Calculations on Al₄As₅P₃Sr₆ (#1) with MACE-MPA-0 (machine-learned potential) yield a transverse speed of sound in a polycrystal of 2.659 km/s and an elastic Debye temperature of 295.8 K.

Calculations on CdCu₂S₂SnTe₂ (#42) with PBEsol yield a transverse speed of sound in a polycrystal of 1.910 km/s and an elastic Debye temperature of 219.1 K.

Calculations on NbTaWZn (#139) with PET-OMat-S (machine-learned potential) yield a transverse speed of sound in a polycrystal of 2.474 km/s and an elastic Debye temperature of 321.8 K.

Calculations on Bi₃SeTe₅Tl₃ (#8) with r2SCAN yield a transverse speed of sound in a polycrystal of 1.376 km/s and an elastic Debye temperature of 139.5 K.

With PBEsol, we obtain for Al₂AsP (#160) (remark: doubtful: it relaxed to a cell whose proportions differ from the given one's by over 8%) a transverse speed of sound in a polycrystal of 3.723 km/s and an elastic Debye temperature of 442.6 K.

With PBEsol, we obtain for MnCo2Mg3 (P4/mmm) (on the lattice of MnCo2Tl3) a transverse speed of sound in a polycrystal of 2.466 km/s and an elastic Debye temperature of 316.3 K.

Calculations on Na₈SSe₃ (#221) with PET-MAD-S 1.6+D3(BJ) (machine-learned potential) yield a transverse speed of sound in a polycrystal of 2.576 km/s and an elastic Debye temperature of 293.2 K.

Calculations on Al3GaP2Bi2 (C2) with PET-MAD-S 1.6 (machine-learned potential) yield a transverse speed of sound in a polycrystal of 2.569 km/s and an elastic Debye temperature of 288.5 K.

With PBEsol, we obtain for ScMoN3 (Pmc21) a transverse speed of sound in a polycrystal of 3.547 km/s and an elastic Debye temperature of 522.6 K.

With PBEsol, we obtain for GaInN₆Sc₄ (#8) a transverse speed of sound in a polycrystal of 3.486 km/s and an elastic Debye temperature of 495.1 K.

Calculations on Al₄As₂PSb (#111) with GAM yield a transverse speed of sound in a polycrystal of 3.423 km/s and an elastic Debye temperature of 388.0 K.

With PET-OMat-S (machine-learned potential), we obtain for Li3Ti3Ir3Sn2Si (Imm2) a transverse speed of sound in a polycrystal of 2.771 km/s and an elastic Debye temperature of 373.3 K.

With PBEsol, we obtain for MnPt₉Ta₂ (#123) a transverse speed of sound in a polycrystal of 2.454 km/s and an elastic Debye temperature of 329.7 K.

Calculations on GeHfO4 (Cmmm) with PBEsol yield a transverse speed of sound in a polycrystal of 3.794 km/s and an elastic Debye temperature of 566.3 K.

With SevenNet-0 (machine-learned potential), we obtain for MnFeCo4Ni4 (Pmm2) a transverse speed of sound in a polycrystal of 2.677 km/s and an elastic Debye temperature of 404.0 K.

With PBEsol, we obtain for CoFe₆Si₇ (#123) a transverse speed of sound in a polycrystal of 3.949 km/s and an elastic Debye temperature of 606.2 K.

Calculations on HgGa2S2Se2 (P1) with PBEsol yield a transverse speed of sound in a polycrystal of 1.956 km/s and an elastic Debye temperature of 225.1 K.

Calculations on HgMg₃Se₄ (#215) with PET-OMAD-S (machine-learned potential) yield a transverse speed of sound in a polycrystal of 1.633 km/s and an elastic Debye temperature of 183.5 K.

With PBEsol, we obtain for Ti4Pt4Pb3Si (Amm2) a transverse speed of sound in a polycrystal of 2.136 km/s and an elastic Debye temperature of 265.5 K.

Calculations on CoNiTa₄ (#66) with EAM (force field) yield a transverse speed of sound in a polycrystal of 1.831 km/s and an elastic Debye temperature of 245.7 K.

With PET-OMat-S (machine-learned potential), we obtain for AgAlGaLiS₄ (#82) a transverse speed of sound in a polycrystal of 2.619 km/s and an elastic Debye temperature of 316.8 K.

Calculations on SrMg2Ti2O7 (Cm) (Cm order with 50% unlike pairs) with SevenNet-0 (machine-learned potential) yield a transverse speed of sound in a polycrystal of 3.877 km/s and an elastic Debye temperature of 568.9 K.